At the r2SCAN level, Ca₃Cu₂Zn₂As₄ (space group P-3m1) shows an electric field gradient V_zz at Cu of 9.62 ×10²¹ V/m², a η_Q(Cu) of 0.00, a size of the Cu NMR quadrupolar coupling C_Q of 51.2 MHz, a highest Cu NQR frequency of 25.6 MHz, an electric field gradient V_zz at Zn of 0.92 ×10²¹ V/m² and a η_Q(Zn) of 0.00.

At the r2SCAN level, K₄BaU₃O₁₂ (space group Im-3m) shows an electric field gradient V_zz at K of 1.56 ×10²¹ V/m², a η_Q(K) of 0.00, a size of the K NMR quadrupolar coupling C_Q of 2.28 MHz, a highest K NQR frequency of 1.14 MHz, an electric field gradient V_zz at Ba of 0.00 ×10²¹ V/m² and an electric field gradient V_zz at U of 43.9 ×10²¹ V/m².

According to r2SCAN+rVV10, RbAgHfTe₃ (space group P2₁/m) has an electric field gradient V_zz at Hf of -10.7 ×10²¹ V/m², a η_Q(Hf) of 0.18, a size of the Hf NMR quadrupolar coupling C_Q of 869 MHz and a highest Hf NQR frequency of 186 MHz.

According to r2SCAN, SrPb (space group Cmcm) has an electric field gradient V_zz at Sr of -1.84 ×10²¹ V/m², a η_Q(Sr) of 0.43, a size of the Sr NMR quadrupolar coupling C_Q of 13.6 MHz, a highest Sr NQR frequency of 2.23 MHz, an electric field gradient V_zz at Pb of -47.6 ×10²¹ V/m² and a η_Q(Pb) of 0.36.